Calculated properties

r2SCAN run on (311) VCo surface (space group #227) finished: E_vac − EF = 4.0 eV
r2SCAN run on (001) Ca4ZnGa3 surface (space group #25), Ca termination above Ga finished: E_vac − EF = 2.6 eV
r2SCAN run on La3SnO2 (space group I4/mmm), (001) surface, ending in O over 2 La finished: E_vac − EF = 1.6 eV
r2SCAN run on Y2Cu3Si (space group Pmm2), (110) surface finished: E_vac − EF = 3.1 eV
r2SCAN+rVV10 run on (10-17) Ac2Ga2Te surface (space group #166) finished: E_vac − EF = 3.0 eV
r2SCAN run on (001) Sr2PtGe surface (space group #11), Sr termination above Pt finished: E_vac − EF = 1.9 eV
r2SCAN run on CaMg4Au2 (space group P42/mnm), (701) surface finished: E_vac − EF = 3.4 eV
r2SCAN run on (0001) HfRh3Ge2 surface (space group #194) finished: E_vac − EF = 4.7 eV
r2SCAN run on (111) ScZr2N3 surface (space group #129) finished: E_vac − EF = 2.1 eV
r2SCAN run on (11-1) FeSiB surface (space group #12), Si termination above B finished: E_vac − EF = 4.9 eV